Simulation summary

r²SCAN+rVV10 run on monoclinic indium monoselenide finished: energy above hull (E_hull) = 14 meV/atom, cohesive energy (E_coh) = 3.31 eV atom⁻¹, D_calc = 6.04 g/cm3 [measured: InSe (phase not stated): density = 5.55 g/cm³]
r²SCAN+rVV10 run on C12H22N2O2S2 [P-1] finished: E_form = -0.22 eV atom⁻¹
HSE run on tetragonal ZrTa2Al4 [I4/mmm, no. 139] finished: arithmetic mean of the Voigt and Reuss shear moduli = 102.0 GPa, Hill Young's modulus EH = 248.1 GPa, elastic stiffness coefficient c11 = 253.4 GPa, elastic stiffness coefficient c12 = 106.1 GPa, elastic stiffness coefficient c13 = 73.71 GPa, elastic stiffness coefficient c33 = 295.1 GPa
SevenNet-0 (machine-learned potential) run on tetragonal Hf3Zr2C5 [I4/mmm, no. 139] finished: atomic volume = 12.8 A^3/atom